Simulation summary

When PbPd2La [P4/mmm] is calculated with DFT (LDA) (remark: doubtful: the cell and its end members may not have kept one structure), the formation energy referenced to the Pm-3m phases of LaPb3 and LaPd3 is 150.4 meV atom⁻¹.